1. YIn4O6 in I4/mmm, spin-orbit: if heavy: r2SCAN with the coupling to phonons Sommerfeld coefficient γ in r2SCAN, with any correction for spin-orbit coupling 10.14 mJ/(mol K²)
2. tetragonal TaNb₅InSb in #99: Eliashberg theory (on r2SCAN's linear response, with PBEsol's spin-orbit correction) Sommerfeld coefficient γ in r2SCAN, with any correction for spin-orbit coupling 21.53 mJ/(mol K²), superconducting temperature by anisotropic Eliashberg theory in r2SCAN, with any correction for spin-orbit coupling 1.5 K, electron-phonon coupling λ 0.50, superconducting temperature by isotropic Eliashberg theory 1.2 K, spread of the superconducting gap over the Fermi surface in r2SCAN, with any correction for spin-orbit coupling 66 %, London penetration depth without defects in r2SCAN, with any correction for spin-orbit coupling 68 nm
3. Nb3S2 in I4/mmm: r2SCAN with the coupling to phonons Sommerfeld coefficient γ in r2SCAN, with any correction for spin-orbit coupling 7.12 mJ/(mol K²)
4. rhombohedral Hf₄CN₃ in #166: Eliashberg theory (on r2SCAN's linear response, with PBEsol's spin-orbit correction) Sommerfeld coefficient γ in r2SCAN, with any correction for spin-orbit coupling 8.06 mJ/(mol K²), superconducting temperature by anisotropic Eliashberg theory in r2SCAN, with any correction for spin-orbit coupling 7.1 K, electron-phonon coupling λ 0.69, superconducting temperature by isotropic Eliashberg theory 6.5 K, spread of the superconducting gap over the Fermi surface in r2SCAN, with any correction for spin-orbit coupling 51 %, London penetration depth without defects in r2SCAN, with any correction for spin-orbit coupling 35 nm
5. orthorhombic Ti₆C₄As in #63: r2SCAN with the coupling to phonons Sommerfeld coefficient γ in r2SCAN, with any correction for spin-orbit coupling 6.22 mJ/(mol K²)
6. PdSb3 in Im-3: Eliashberg theory (on r2SCAN's linear response, with PBEsol's spin-orbit correction) Sommerfeld coefficient γ in r2SCAN, with any correction for spin-orbit coupling 8.39 mJ/(mol K²), superconducting temperature by anisotropic Eliashberg theory in r2SCAN, with any correction for spin-orbit coupling 1.8 K, electron-phonon coupling λ 0.58, superconducting temperature by isotropic Eliashberg theory 1.5 K, spread of the superconducting gap over the Fermi surface in r2SCAN, with any correction for spin-orbit coupling 48 %, London penetration depth without defects 72 nm
7. cubic Sc₃ZnO in #221, spin-orbit: if heavy: r2SCAN with the coupling to phonons Sommerfeld coefficient γ in r2SCAN, with any correction for spin-orbit coupling 5.99 mJ/(mol K²)
8. tetragonal Y₄TaN₅ in #79: Eliashberg theory (on r2SCAN's linear response, with PBEsol's spin-orbit correction) Sommerfeld coefficient γ in r2SCAN, with any correction for spin-orbit coupling 7.92 mJ/(mol K²), superconducting temperature by anisotropic Eliashberg theory in r2SCAN, with any correction for spin-orbit coupling 2.6 K, electron-phonon coupling λ 0.52, superconducting temperature by isotropic Eliashberg theory 2.6 K, spread of the superconducting gap over the Fermi surface in r2SCAN, with any correction for spin-orbit coupling 35 %, London penetration depth without defects in r2SCAN, with any correction for spin-orbit coupling 52 nm
9. LiAl in Pmma, spin-orbit: if heavy: r2SCAN with the coupling to phonons Sommerfeld coefficient γ in r2SCAN, with any correction for spin-orbit coupling 1.11 mJ/(mol K²)